First-principles data

- MgMnC2O6 [R-3]: DFT (PBEsol) (remark: other calculations of this phase find no net moment) net magnetic moment 5.0 μB per formula unit
- HfNbN2 [#166]: DFT (PBEsol) magnetic moment per formula unit 0.00 μB
- Ba2CdGe2O7 [P-421m]: HSE06 hybrid DFT net magnetic moment 0.00 μB per formula unit
- Mg2Ta2Mo3N8 [#63]: r2SCAN meta-GGA net moment per formula unit 0.00 μB